- IrZn₅ (Cmmm, orthorhombic): r2SCAN cell volume 165.0 Å³, number of formula units Z 2, volume per atom 13.75 Å³
- ZrI2 (Pmn21): r2SCAN+rVV10 cell volume 386.0 Å³, number of atoms in the cell 12
- TiNb₂Mn₃ (P4/mmm, tetragonal): PBEsol cell volume (6 atoms) 80.79 Å³
- Ag₇CuAl₇BTe₁₆ (P2, monoclinic): HSEsol cell volume (Z = 1) 924.8 Å³
- WNb₂ (P3̄m1, trigonal): PET-OMAD-S (machine-learned potential) cell volume (Z = 1) 50.50 Å³
- Cd2AsCl (P3m1): PET-OMat-S (machine-learned potential) cell volume 124.9 Å³, number of formula units Z 1
- Th3Si4 (Immm): r2SCAN cell volume 317.1 Å³, number of atoms in the cell 14, volume per atom 22.65 Å³
- LiTlSnP2 (P-4m2): PBE cell volume 137.3 Å³, number of formula units Z 1, volume per atom 27.47 Å³